With PBE+D3, we obtain for α-Mg (remark: doubtful) a mean Fermi velocity of 9.166 10⁵ m/s.